Calculated properties

## triclinic Fe$_{6}$PdPt$_{3}$Ni$_{4}$ (space group #1)
HSE03 results
remark: doubtful: the cells may be in different spin or electronic states, so their differences needn't come from the stated change
near-Fermi-level density of states (DOS, window half-width ≈ 0.4 eV): 0.402 states/eV per atom
spin polarisation of the electronic states near the Fermi level: -46.86 %
maximum atom-resolved spin moment: 3.346 μ_B

## double perovskite Sr$_{2}$NdBiO$_{6}$
HSE06 results
remark: 4f moments left out
magnetic moment per atom: 0.00 μ_B/atom

## IrAgIn4 (space group I4/mcm)
r²SCAN results
remark: metallic, and in good metals electrons carry most of the heat
bulk-to-shear modulus ratio: 4.02
P-wave velocity V$_{P}$: 3.42 km s⁻¹
sound velocity v$_{T}$ (shear mode): 1.48 km s⁻¹
mean acoustic wave velocity: 1.67 km s⁻¹
characteristic Debye temperature Θ: 180 K
glass limit of κ$_{lat}$: 0.46 W/(m K)

## triclinic C$_{11}$H$_{8}$Br$_{2}$ (space group #2)
r²SCAN+rVV10 results
energy above the hull (EAH): 139 meV atom⁻¹
cohesion energy: 5.07 eV atom⁻¹
ρ$_{calc}$: 2.12 g/cc